Simulation summary

Fe5Co4Pd intermetallic (P4/mmm) | DFT-LDA (remark: another spin order may be lower) | magnetic moment: 20.35 μB per formula unit
CH3NH3TlGe2Br6 (R3) | r2SCAN+rVV10 | magnetic moment: 0.00 μB per formula unit
calcium lead sulfide (CaPb2S3) (C2/m) | r2SCAN+rVV10 | magnetic moment: 0.00 μB per formula unit
zirconium rhenium hydride (ZrRe2H4) (I41/a) | r2SCAN meta-GGA | magnetic moment: 0.00 μB per formula unit
CsAl2Br6F (Pa-3) | r2SCAN meta-GGA | magnetic moment: 0.00 μB per formula unit
CsMgPO4 (caesium magnesium phosphate) (P-3) | r2SCAN meta-GGA | magnetic moment: 0.00 μB per formula unit
Ti4Mn4Al intermetallic (R-3) | DFT (PBEsol) | magnetic moment: 2.83 μB per formula unit
Sc3CuZn3 intermetallic (Imm2) | r2SCAN meta-GGA | magnetic moment: 0.8 μB per formula unit
LaSi2 (lanthanum disilicide) (P6/mmm) | DFT (PBEsol) | magnetic moment: 0.00 μB per formula unit
AsI3 (arsenic(III) iodide) (R-3) | r2SCAN+rVV10 | magnetic moment: 0.00 μB per formula unit
TiCoCuIr intermetallic (F-43m) | r2SCAN+SOC (remark: doubtful; another spin order may be lower) | magnetic moment: 1.35 μB per formula unit
Y3Rh2Au3 intermetallic (P-62m) | r2SCAN meta-GGA | magnetic moment: 0.00 μB per formula unit
SrZn3Al2 (P6/mmm) | r2SCAN meta-GGA | magnetic moment: 0.00 μB per formula unit
Mn3AgZn4 (Cmmm) | WC (remark: another spin order may be lower) | magnetic moment: 8.87 μB per formula unit
cassiterite (stannic oxide) | HSE06+D3 | magnetic moment: 0.00 μB per formula unit
strontium mercury rhenium oxide (Sr6HgRe12O48) (P422) | r2SCAN meta-GGA | magnetic moment: 0.00 μB per formula unit
Pt5In6 intermetallic (P4/mmm) | DFT (PBE) | magnetic moment: 0.00 μB per formula unit
Ti2Ni3Ga intermetallic (P-3m1) | r2SCAN meta-GGA | magnetic moment: 1.01 μB per formula unit
Li3Ga7 intermetallic (R-3m) | r2SCAN+rVV10 | magnetic moment: 0.00 μB per formula unit
V5Si3N (P63/mcm) | r2SCAN meta-GGA | magnetic moment: 0.00 μB per formula unit
barium palladium silicide (Ba2Pd6Si) (Immm) | r2SCAN meta-GGA | magnetic moment: 0.00 μB per formula unit
cesium cadmium iodide (Cs3CdI5) (I4/mcm) | r2SCAN+rVV10 | magnetic moment: 0.00 μB per formula unit
mercury gallium sulfide (HgGa2S2) (P-3m1) | r2SCAN+rVV10 | magnetic moment: 0.00 μB per formula unit
Be3SiB2 (Pn-3m) | DFT (PBE) | magnetic moment: 0.00 μB per formula unit